DFT results

| Formula | Space group | System | Functional | Remark | Result |
|---|---|---|---|---|---|
| β-Si3N4 | - | germanium–titanium defect pair (GeSi–TiSi) | HSE06 | Ge_Si–Ti_Si(-3) has rearranged away from the named sites; some electrons of Ge_Si–Ti_Si(-3) may be the host's own; shallow levels aren't counted | lowest stable q -3 e |
| tetragonal Li2BaSnTe4 | I-42m, tetragonal | - | r2SCAN+rVV10 | - | calculated density 4.85 g/cc; energy relative to competing phases 2 meV atom⁻¹; cohesion energy 3.41 eV atom⁻¹ |